DFT results

formula; space group; functional; hull distance [meV/atom]; cohesive energy (E_coh) [eV/atom]; N(E_F) [per eV per atom]; unrenormalised electronic heat capacity coefficient [mJ/(mol K²)]; crystal density [g/cm^3]; ΔE_f with SOC [eV/atom]
As1 Au1 F1 La1; #129; r2SCAN; 45; 4.85; 0.007; 0.064; 9.40; -2.078
Ge2 Mg1 Pt1; #63; r2SCAN; 87; 4.19; 0.26; 2.48; 8.66; -0.391